Simulation summary

Q: What does r2SCAN give for ScMgZr₆ intermetallic in Amm2?
A: The elastic constant C44 is 40.7 GPa, the elastic constant C55 is 35.2 GPa and the elastic constant C66 is 36.4 GPa.

Task: estimate the r2SCAN result for CaLa7Sc8O24 in Pm.
Answer: elastic constant C44 84.3 GPa, elastic constant C55 65.8 GPa, elastic constant C66 84.0 GPa, elastic constant C15 7.2 GPa, elastic constant C25 4.3 GPa and elastic constant C35 6.8 GPa

Task: estimate the r2SCAN result for hafnium copper silicide (Hf₃CuSi₃) in C2/m.
Answer: elastic constant C11 306 GPa, elastic constant C12 109 GPa, elastic constant C13 74.8 GPa, elastic constant C22 252 GPa, elastic constant C23 122 GPa and elastic constant C33 294 GPa

Q: What does r2SCAN give for Cd₅(BO₃)₃Cl in Cm?
A: The elastic constant C46 is 4.8 GPa.